DFT results

Calculations on IrCu [R-3m] with DFT-PBEsol yield a unit cell volume (hexagonal axes, 6 atoms) of 77.62 Å³ and a volume per atom of 12.94 Å³.
With EAM (force field), we obtain for FePt4Pd [P4/mmm] a unit cell volume of 85.04 Å³ and a number of atoms in the cell of 6.
With DFT-r2SCAN, we obtain for NaZnGe [P63/mmc] a unit cell volume (Z = 2) of 116.3 Å³.
Calculations on HfPdGa [P-62m] with DFT-r2SCAN yield a unit cell volume of 153.6 Å³ and a number of atoms in the cell of 9.
With DFT-r2SCAN, we obtain for Mo6NiGa [Pm-3] a unit cell volume (Z = 1) of 118.2 Å³ and a volume per atom of 14.77 Å³.
With DFT-r2SCAN, we obtain for WPtAg [P4/nmm] a unit cell volume (Z = 2) of 96.04 Å³.
With DFT-PBEsol, we obtain for BaSr3AsSe2I [Pm] a unit cell volume (Z = 1) of 264.9 Å³ and a volume per atom of 33.12 Å³.
Calculations on TiFe14Al [Cmmm] with DFT-r2SCAN yield a unit cell volume of 384.3 Å³ and a number of atoms in the cell of 32.
With LAK, we obtain for orthorhombic GeS2 [Fdd2] a unit cell volume of 1923 Å³, a number of atoms in the cell of 72 and a volume per atom of 26.71 Å³.
Calculations on ZrC (zirconium monocarbide) [R-3m] with AM05 yield a unit cell volume (hexagonal axes) of 198.7 Å³ and a number of atoms in the cell of 12.
Calculations on Cs2Hg3S4 [Ibam] with RPBE yield a unit cell volume of 1262 Å³ and a number of atoms in the cell of 36.
With MACE-MPA-0 (machine-learned potential), we obtain for SrMnSi2 [I4/mmm] a unit cell volume of 332.1 Å³ and a number of atoms in the cell of 16.
With DFT-r2SCAN, we obtain for Ba4Au7GaF32 [P1] a unit cell volume of 709.7 Å³ and a number of atoms in the cell of 44.
With r2SCAN+rVV10, we obtain for MoTeSe [R3m] a unit cell volume (hexagonal axes) of 206.8 Å³ and a number of atoms in the cell of 9.
With rVV10, we obtain for foordite tin niobate a unit cell volume (36 atoms) of 483.8 Å³.
Calculations on Sr4In2O7 [P2_1/c] with DFT-r2SCAN yield a unit cell volume (Z = 6) of 1263 Å³ and a volume per atom of 16.19 Å³.
With r2SCAN+rVV10, we obtain for ZrNbMoS5 [P1] a unit cell volume of 1505 Å³ and a number of formula units Z of 10.
Calculations on orthorhombic ruthenium diboride with DFT-HSE06 yield a unit cell volume (6 atoms) of 52.89 Å³.
With r2SCAN+rVV10, we obtain for Cs2PtTe2 [Immm] a unit cell volume of 374.6 Å³ and a number of atoms in the cell of 10.
With DFT-r2SCAN, we obtain for double perovskite strontium aluminum niobate a unit cell volume (40 atoms) of 472.4 Å³.
Calculations on Sr3MnGe4As2 [P-3m1] with DFT-r2SCAN yield a unit cell volume (Z = 2) of 502.8 Å³.
With PET-OMat-S (machine-learned potential), we obtain for HfZr2MoO8 [Pmm2] a unit cell volume of 133.4 Å³ and a number of formula units Z of 1.
With DFT-PBE, we obtain for Li4BeO3 [P-1] a unit cell volume (16 atoms) of 130.9 Å³.
With DFT-r2SCAN, we obtain for PdCu4Au3 [Pmma] a unit cell volume (16 atoms) of 226.9 Å³ and a volume per atom of 14.18 Å³.
Calculations on TlReCl6 [P4_2/mmc] with r2SCAN+rVV10 yield a unit cell volume of 443.2 Å³ and a number of formula units Z of 2.
Calculations on Na2HgSiSSe3 [Cm] with DFT-PBEsol yield a unit cell volume of 393.3 Å³ and a number of formula units Z of 2.
Calculations on SrHBr (strontium hydride bromide) [P4/nmm] with PET-OMat-S (machine-learned potential) yield a unit cell volume (6 atoms) of 134.2 Å³.
With DFT-r2SCAN, we obtain for PdCu3Au2 [P4/nmm] a unit cell volume (12 atoms) of 168.6 Å³.
With SevenNet-0 (machine-learned potential), we obtain for low quartz (silicon dioxide) a unit cell volume (Z = 3) of 120.4 Å³ and a volume per atom of 13.37 Å³.
With DFT-r2SCAN, we obtain for o-Ni4B3 a unit cell volume (28 atoms) of 229.9 Å³ and a volume per atom of 8.210 Å³.
With DFT-r2SCAN, we obtain for Ba2MnAlN3 [P-1] a unit cell volume of 254.8 Å³ and a number of atoms in the cell of 14.
Calculations on Ca3NAs [Pnma] with DFT-PBEsol yield a unit cell volume (Z = 4) of 418.7 Å³.